When HfVPt2 (space group Imma) is calculated with WC, the volume of the unit cell is 259.1 Å³, the number of formula units Z is 4 and the volume per atom is 16.20 Å³.